Simulation summary

r2SCAN predicts that Sc2AuGe (space group P21/m) has an abs. cross section per particle volume (small sphere in water, 400–700 nm) of 17 μm²/μm³ and an abs. cross section per particle volume (small sphere in water, 700–1350 nm) of 6.3 μm²/μm³.
r2SCAN gives SrPdSi (space group #14) an abs. cross section per particle volume (small sphere in water, 400–700 nm) of 24 μm²/μm³ and an abs. cross section per particle volume (small sphere in water, 700–1350 nm) of 6.0 μm²/μm³.
r2SCAN gives Hf$_4$InC$_2$P (space group #187) an abs. cross section per particle volume (small sphere in water, 400–700 nm) of 15 μm²/μm³ and an abs. cross section per particle volume (small sphere in water, 700–1350 nm) of 5.2 μm²/μm³.
r2SCAN gives Ru$_2$SbTe$_3$ (space group #6) an abs. cross section per particle volume (small sphere in water, 400–700 nm) of 7.2 μm²/μm³ and an abs. cross section per particle volume (small sphere in water, 700–1350 nm) of 2.5 μm²/μm³.
r2SCAN gives Sr6PtAg5 (space group Cmmm) an abs. cross section per particle volume (small sphere in water, 400–700 nm) of 30 μm²/μm³ and an abs. cross section per particle volume (small sphere in water, 700–1350 nm) of 14 μm²/μm³.
r2SCAN+rVV10 gives EuPo (space group #225) an abs. cross section per particle volume (small sphere in water, 400–700 nm) of 4.6 μm²/μm³ and an abs. cross section per particle volume (small sphere in water, 700–1350 nm) of 4.1 μm²/μm³.
r2SCAN+rVV10 predicts that InTaSe$_4$ (space group #12) has an abs. cross section per particle volume (small sphere in water, 400–700 nm) of 18 μm²/μm³ and an abs. cross section per particle volume (small sphere in water, 700–1350 nm) of 3.0 μm²/μm³.
r2SCAN predicts that BaAg$_5$Ga$_7$ (space group #44) has an abs. cross section per particle volume (small sphere in water, 400–700 nm) of 12 μm²/μm³ and an abs. cross section per particle volume (small sphere in water, 700–1350 nm) of 2.8 μm²/μm³.
r2SCAN gives Pd$_5$Cu$_2$Si (space group #55) an abs. cross section per particle volume (small sphere in water, 400–700 nm) of 19 μm²/μm³ and an abs. cross section per particle volume (small sphere in water, 700–1350 nm) of 4.4 μm²/μm³.
r2SCAN predicts that Ca$_3$AgGe$_3$ (space group #12) has an abs. cross section per particle volume (small sphere in water, 400–700 nm) of 11 μm²/μm³ and an abs. cross section per particle volume (small sphere in water, 700–1350 nm) of 6.0 μm²/μm³.
r2SCAN predicts that Ca$_3$IrAl$_3$Si$_2$ (space group #189) has an abs. cross section per particle volume (small sphere in water, 400–700 nm) of 16 μm²/μm³ and an abs. cross section per particle volume (small sphere in water, 700–1350 nm) of 5.5 μm²/μm³.
r2SCAN gives Nb$_6$MoZn (space group #139) an abs. cross section per particle volume (small sphere in water, 400–700 nm) of 12 μm²/μm³ and an abs. cross section per particle volume (small sphere in water, 700–1350 nm) of 3.2 μm²/μm³.